Simulation summary

| Crystal | Space group | Theory | Remark | Result |
|---|---|---|---|---|
| Co$_2$LaGe$_2$ | I4/mmm, No. 139 | SCAN+rVV10 | - | volume of the unit cell (Z = 2) 165.9 Å³ |
| HfSi$_2$N$_4$ | R$\bar{3}$m, No. 166 | HSE06 | - | volume of the unit cell (hexagonal axes) 241.1 Å³; number of formula units Z 3 |
| AuIrBa$_3$ | P2$_1$/m, No. 11 | r²SCAN | - | volume of the unit cell (Z = 2) 369.0 Å³ |
| PtLi$_2$O$_3$ | C2/m, No. 12 | r²SCAN | - | volume of the unit cell (24 atoms) 222.5 Å³; volume per atom 9.270 Å³ |
| YIn2N3 | Immm | GGA-PBE | - | volume of the unit cell 162.6 Å³; number of atoms in the cell 12 |
| Pt$_2$Mg$_4$YSr | Amm2, No. 38 | r²SCAN | - | volume of the unit cell 368.5 Å³; number of atoms in the cell 16 |
| InMg$_2$AsN$_4$ | Pmn2$_1$, No. 31 | r²SCAN | - | volume of the unit cell (16 atoms) 204.3 Å³; volume per atom 12.77 Å³ |
| Cu16Cd7FeSn8Te16S16 | Fmm2 | r²SCAN+rVV10 | - | volume of the unit cell 6359 Å³; number of atoms in the cell 256; volume per atom 24.84 Å³ |
| Fe$_4$CuV$_5$ | P4/mmm, No. 123 | SevenNet-l3i5 (machine-learned potential) | doubtful: it relaxed to a cell whose proportions differ from the given one's by over 8% | volume of the unit cell (Z = 1) 122.1 Å³ |
| LiGaCl4 | C2/m | PET-OMAD-S+D3(BJ) (machine-learned potential) | - | volume of the unit cell 237.1 Å³; number of formula units Z 2; volume per atom 19.76 Å³ |
| Ga$_2$Ru$_3$Ta | P4/mmm, No. 123 | GGA-PBEsol | - | volume of the unit cell (6 atoms) 84.71 Å³ |
| LaScIrO6 | C2/m | r²SCAN | - | volume of the unit cell (Z = 4) 493.6 Å³; volume per atom 13.71 Å³ |
| Lu$_2$BaS$_4$ | Pnma, No. 62 | r²SCAN | - | volume of the unit cell (28 atoms) 689.1 Å³ |
| Co$_8$Ge | I4/mmm, No. 139 | PET-OMat-S (machine-learned potential) | - | volume of the unit cell 199.9 Å³; number of formula units Z 2 |
| Fe5Co2 | R-3m | r²SCAN | - | volume of the unit cell (hexagonal axes, Z = 3) 241.5 Å³ |
| Al$_3$AuHf$_2$ | R$\bar{3}$m, No. 166 | r²SCAN | - | volume of the unit cell (hexagonal axes, Z = 3) 310.3 Å³ |